| formula | symmetry | theory | result |
|---|---|---|---|
| Rh₂ZnIn | Fm-3m, No. 225 | r2SCAN+rVV10 | shear elastic modulus 80 GPa; Young's modulus of elasticity 209 GPa |
| Ba₂In₃Sn₂ | C2/m, No. 12 | r2SCAN | shear elastic modulus 20.8 GPa; Young's modulus of elasticity 52.4 GPa; Poisson's ratio σ 0.26; density 6.28 g/cc; bulk modulus under hydrostatic loading 35.6 GPa; universal anisotropy factor A_U 0.64 |